Formula & Symmetry & Theory & Result \\
\hline
Ba$_6$ZrSe$_5$S$_3$ & Fmm2, orthorhombic & optB88-vdW & unit cell volume 2172 Å³; number of atoms in the cell 60 \\
Fe$_2$Co$_2$Ni & C2/m, monoclinic & SevenNet-0 (machine-learned potential) & unit cell volume 111.4 Å³; number of atoms in the cell 10; volume per atom 11.14 Å³ \\
Ba$_2$LuHfHO$_5$ & P4/mmm, tetragonal & r²SCAN & conventional cell volume (10 atoms) 150.7 Å³ \\
Al$_4$Co & C2/m, monoclinic & GGA-PBEsol & cell volume (10 atoms) 146.4 Å³; volume per atom 14.64 Å³ \\
K$_4$Ta$_3$NbO$_{12}$ & Amm2, orthorhombic & r²SCAN & unit-cell volume 511.2 Å³; number of formula units Z 2 \\
PbSrZr$_2$O$_6$ & P4/mmm, tetragonal & GGA-PBE & volume of the unit cell (Z = 1) 146.1 Å³ \\
Pb$_2$GeSi & P3m1, trigonal & r²SCAN & unit cell volume 238.5 Å³; number of atoms in the cell 8; volume per atom 29.81 Å³ \\
BaAuO$_2$ & C2/m, monoclinic & PET-OMAD-S (machine-learned potential) & unit cell volume 282.3 Å³; number of formula units Z 4 \\
SrZnSiO$_4$ & P1, triclinic & GGA-PBE & unit cell volume 197.1 Å³; number of atoms in the cell 14; volume per atom 14.08 Å³ \\
SnSi$_3$O$_8$ & P3m1, trigonal & r²SCAN+rVV10 & cell volume V 231.1 Å³; number of atoms in the cell 12 \\
Ta$_8$Mo & I4/mmm, tetragonal & EAM (force field) & unit-cell volume (18 atoms) 318.6 Å³ \\
La$_3$CuN & Pnma, orthorhombic & r²SCAN & volume of the unit cell 495.6 Å³; number of formula units Z 4 \\